When Ag2ZnSnS4 in Pc is calculated with HSE06, the conventional cell volume (16 atoms) is 373.8 Å³.